Calculated properties

1. AuAlSr2 (#38): HSEsol DOS within ~0.2 eV of E_F 0.607 states/eV per atom, mean Fermi speed 4.926 10⁵ m/s
2. IrRuSrAs2 (#119), keeping the BaRuIrAs2 lattice: r2SCAN DOS within ~0.2 eV of E_F 0.372 states/eV per atom, intraband plasma frequency ω_p (isotropic average) 3.274 eV, intraband plasma energy for polarisation parallel to the basal plane 3.656 eV, unscreened plasma frequency along c 2.331 eV, ⟨ρλ⟩ (orientational average) 22.98 10⁻¹⁶ Ω m², ρ_0λ within the basal plane 19.63 10⁻¹⁶ Ω m²
3. TiMo2NbC2 (Pm): r2SCAN DOS within ~0.2 eV of E_F 0.407 states/eV per atom, intraband plasma frequency ω_p (isotropic average) 3.644 eV, ⟨ρλ⟩ (orientational average) 16.40 10⁻¹⁶ Ω m²
4. Sn3Co2Y3(010) surface (#12), 6.5 Å thick layer: HSE06 DOS within ~0.2 eV of E_F 0.542 states/eV per atom
5. Al2VHfN2 (#38): r2SCAN DOS within ~0.2 eV of E_F 0.564 states/eV per atom
6. In5PBi2Sb2 (#119): PBEsol DOS within ~0.2 eV of E_F 0.068 states/eV per atom
7. Ni5MgBaP2 (#123): PBEsol DOS within ~0.2 eV of E_F 0.662 states/eV per atom
8. RuW4 (#139), keeping the W4Ag lattice: r2SCAN+SOC DOS within ~0.2 eV of E_F 1.065 states/eV per atom
9. CoZn2Y2 (#71), pressurized to 15 GPa: MS1 DOS within ~0.2 eV of E_F 0.574 states/eV per atom
10. YCaS2 (#123): r2SCAN DOS within ~0.2 eV of E_F 0.278 states/eV per atom, mean Fermi speed 8.148 10⁵ m/s
11. InPd3 (#221): HSEsol DOS within ~0.2 eV of E_F 0.515 states/eV per atom, mean Fermi speed 5.077 10⁵ m/s
12. PtCaAsN (#129): PBEsol DOS within ~0.2 eV of E_F 0.430 states/eV per atom
13. PtZn7Ni (Fmm2), on the lattice of PtZn7Ag: r2SCAN DOS within ~0.2 eV of E_F 0.318 states/eV per atom, arithmetic mean of the Voigt and Reuss shear moduli 26.17 GPa, Hill Young's modulus E_H 71.17 GPa, polycrystalline Poisson's ratio ν (Hill average) 0.360, longitudinal wave velocity of the polycrystalline aggregate 3.618 km s⁻¹, transverse wave speed c_T in a polycrystalline solid 1.693 km s⁻¹
14. WRu2Cu (Ama2): r2SCAN DOS within ~0.2 eV of E_F 0.723 states/eV per atom
15. MnAu4In3 (I4/mmm): r2SCAN DOS within ~0.2 eV of E_F 0.322 states/eV per atom, spin polarization near the Fermi level -17.18 %, largest on-site spin moment 4.130 μ_B
16. PbFeBa2O6 (#225), pressurized to 9 GPa: HSE06 (remark: not the ground state) DOS within ~0.2 eV of E_F 0.088 states/eV per atom, spin polarization near the Fermi level 100 %, largest on-site spin moment 3.595 μ_B
17. AlB2-type zirconium boride (#191): SCAN DOS within ~0.2 eV of E_F 0.098 states/eV per atom
18. Pd2ZrSr(110) surface (#123), 4.8 Å thick layer: PBEsol (remark: doubtful) DOS within ~0.2 eV of E_F 0.678 states/eV per atom
19. In2Ni2Mg3 (#166): PBEsol DOS within ~0.2 eV of E_F 0.329 states/eV per atom, arithmetic mean of the Voigt and Reuss shear moduli 31.70 GPa, Hill Young's modulus E_H 83.52 GPa, elastic tensor component C11 142.2 GPa, elastic tensor component C12 93.37 GPa, elastic tensor component C13 31.66 GPa
20. Sn2Ga (#12): HSE06 DOS within ~0.2 eV of E_F 0.431 states/eV per atom, mean Fermi speed 12.04 10⁵ m/s
21. LaZnAl (C2/m): LDA DOS within ~0.2 eV of E_F 0.549 states/eV per atom
22. Ni2RuPtSi2 (#99): r2SCAN DOS within ~0.2 eV of E_F 0.655 states/eV per atom
23. tantalum(IV) fluoride (#139): r2SCAN+rVV10+SOC DOS within ~0.2 eV of E_F 0.388 states/eV per atom
24. PtNi3 (R-3m): PBEsol DOS within ~0.2 eV of E_F 1.586 states/eV per atom, mean Fermi speed 2.696 10⁵ m/s, spin polarization near the Fermi level -76.73 %, largest on-site spin moment 0.737 μ_B